Simulation summary

* intermetallic Zn₂In₃ in P6₃/mmc, #194: r2SCAN meta-GGA electrons per atom (filled shells, Zn 3d) 9.9, band centre from the Fermi level (filled shells, Zn 3d) -7.80 eV, electrons per atom (filled shells, In 5s) 1.4, band centre from the Fermi level (filled shells, In 5s) -5.20 eV, electrons per atom (filled shells, In 5p) 2.2, band centre from the Fermi level (filled shells, In 5p) -3.33 eV
* BaTi₂F₁₀ (barium titanium fluoride) in C2/c, #15, holmium-for-barium substitution (HoBa), under the most favorable growth conditions for the defect: r2SCAN with HSE06 band edges (remark: further charges may be stable) formation energy with Fermi level at valence band top (charge +1) -3.44 eV, formation energy with Fermi level at valence band top (charge 0) 1.03 eV
* Ga₂AlN₃ (gallium aluminum nitride) in Imm2, #44: r2SCAN meta-GGA electronic permittivity by r2SCAN 5.00
* AgRuS3 in P21, no spin: r2SCAN+rVV10 volume 16.7 Å³ per atom
* Sc₂MgN (scandium magnesium nitride) in P6₃/mmc, #194: r2SCAN meta-GGA density 2.99 g/cm³, energy above competing phases 48 meV/atom, cohesive energy 4.71 eV/atom, states at Fermi level 0.51 per eV per atom
* intermetallic Nb₅Ag in Cmmm, #65: r2SCAN meta-GGA mean Bader basin volume (Nb) 17.4 Å³, mean Bader basin volume (Ag) 19.9 Å³
* Hf₃PTe₃ in I4₁32, #214: r2SCAN meta-GGA field gradient Vzz (Te) 15.5 ×10²¹ V/m², field gradient's asymmetry (Te) 0.10
* TaAu5 in P-62m: r2SCAN+SOC volume 17.2 Å³ per atom
* intermetallic BaPd₅Ga₃ in Cmcm, #63: r2SCAN meta-GGA absorption of a small sphere in water (400 to 700 nm) 23 μm²/μm³, absorption of a small sphere in water (700 to 1350 nm) 5.6 μm²/μm³
* Sc₃Hf₃MnSb₂ (scandium hafnium manganese antimonide) in P6̄2m, #189: r2SCAN meta-GGA states at the Fermi level 0.85 per eV per atom
* Gd₃YAl₄O₁₂ (gadolinium yttrium aluminum oxide) in Pm, #6: r2SCAN meta-GGA other spins edge below the valence band top 0.01 eV, other spins edge above the conduction band bottom 0.03 eV
* intermetallic TaMo₃Fe₈ in P3m1, #156: r2SCAN+SOC spin magnetisation 1.54 T
* intermetallic Y₂Pt₄ZnSn₃ in P4̄m2, #115: r2SCAN meta-GGA states at Fermi level with spin-orbit coupling 0.48 per eV per atom
* BaRhAs2 in Cmcm: r2SCAN meta-GGA density 7.08 g/cm³
* Rb₂MgAt₄ in I4/mmm, #139: r2SCAN+rVV10 nearest neighbours (Mg–At) 2.96 Å, nearest neighbours (Rb–At) 3.68 Å
* Cr2Ge in P-3m1: r2SCAN meta-GGA shear modulus 46 GPa, Young's modulus 119 GPa
* CsRbHgF₆ (cesium rubidium mercury fluoride) in P3m1, #156: r2SCAN meta-GGA field gradient Vzz (Cs) 0.51 ×10²¹ V/m², field gradient's asymmetry (Cs) 0.13, quadrupole coupling size (Cs) 0.042 MHz, highest NQR line (Cs) 0.009 MHz, field gradient Vzz (Rb) -0.75 ×10²¹ V/m², field gradient's asymmetry (Rb) 0.02
* ScAsS3 in Pnma, Zr on Sc's site, in the growth that favours it most: r2SCAN+rVV10 with HSE06 band edges (remark: further charges may be stable) formation energy with Fermi level at valence band top (charge +1) -0.87 eV
* BiAlS3 in P21/c: r2SCAN+rVV10 elastic constant (C46) 3.1 GPa
* intermetallic CaAuAl in P6̄2m, #189: r2SCAN meta-GGA quadrupole coupling size (Al) 1.96 MHz, highest NQR line (Al) 0.581 MHz
* intermetallic ScPdAg₂ in F4̄3m, #216: r2SCAN meta-GGA absorption of a small sphere in water (400 to 700 nm) 23 μm²/μm³, absorption of a small sphere in water (700 to 1350 nm) 5.2 μm²/μm³
* Li5Fe2AlO8 in C2, double counting: following, bands: pbesol, kelvin: 600: PBEsol+DMFT at 600 K magnetic ions' share of the states at the poorer edge of the gap by DMFT, taken as 0 if there is no gap or a wide band sets it 46 %
* CaLaPt₂P₂ (calcium lanthanum platinum phosphide) in P3̄m1, #164: r2SCAN meta-GGA states at the Fermi level 0.19 per eV per atom
* intermetallic Nb₁₄WIn in P4/mmm, #123: r2SCAN meta-GGA states at Fermi level with spin-orbit coupling 1.12 per eV per atom